Calculated properties

r2SCAN run on ReRh2Pt in P4mm (remark: the magnetic order is undecided) finished: magnetization M = 0.14 μB/atom
r2SCAN run on YUSe5 in P42mc finished: magnetization M = 0.26 μB/atom
r2SCAN+rVV10 run on TaSbO4 in Pna2_1 finished: magnetization M = 0.00 μB/atom
r2SCAN run on Li2ZnH in R-3m finished: magnetization M = 0.00 μB/atom
HSEsol run on La2SnTe3 in P-4m2 finished: magnetization M = 0.00 μB/atom
r2SCAN+rVV10 run on FrAcSeBr2 in Pnma finished: magnetization M = 0.00 μB/atom
r2SCAN+rVV10 run on vanadium dioxyfluoride in Ima2 finished: magnetization M = 0.00 μB/atom
r2SCAN run on ZrNiGa in P-62m finished: magnetization M = 0.00 μB/atom
r2SCAN run on ErRh4B4 in I41/acd (remark: 4f moments left out) finished: magnetization M = 0.00 μB/atom [experiment: ErRh4B4 (P42/nmc): saturation moment per atom 0.944 μB (single crystal, saturation magnetization)]
r2SCAN run on Sc2GaC in P63/mmc finished: magnetization M = 0.00 μB/atom
r2SCAN run on MgSiH6 in R-3 finished: magnetization M = 0.00 μB/atom
r2SCAN run on LiZn4N3 in R-3m finished: magnetization M = 0.00 μB/atom
r2SCAN+rVV10 run on alumotantite (aluminum tantalate) finished: magnetization M = 0.00 μB/atom
r2SCAN+rVV10 run on potassium hexafluoronickelate(IV) in Fm-3m finished: magnetization M = 0.00 μB/atom
r2SCAN run on Ca2MgH6 in P-3m1 finished: magnetization M = 0.00 μB/atom
r2SCAN+rVV10 run on GeBrF5 in C2/c finished: magnetization M = 0.00 μB/atom